DFT results

| crystal | space group | functional | remark | result |
|---|---|---|---|---|
| BaSc2O7B2 | R32 | r2SCAN meta-GGA | signs depend on the cell's orientation | linear electrooptic coefficient r11 (ionic term) -1.15 pm/V; linear electrooptic coefficient r41 (ionic term) -0.03 pm/V |
| Sn2Pt2NbSc | Pmn2_1 | r2SCAN meta-GGA | signs depend on the cell's orientation | linear electrooptic coefficient r51 (ionic term) 0.67 pm/V; linear electrooptic coefficient r13 (ionic term) 0.63 pm/V; linear electrooptic coefficient r42 (ionic term) -0.49 pm/V; linear electrooptic coefficient r23 (ionic term) -0.47 pm/V; linear electrooptic coefficient r33 (ionic term) -0.08 pm/V |
| defect chalcopyrite Ga2HgTe4 | I-4 | r2SCAN and r2SCAN+rVV10 | signs depend on the cell's orientation | linear electrooptic coefficient r41 (ionic term) -1.54 pm/V; linear electrooptic coefficient r63 (ionic term) -0.46 pm/V; linear electrooptic coefficient r51 (ionic term) 0.15 pm/V; linear electrooptic coefficient r13 (ionic term) -0.04 pm/V |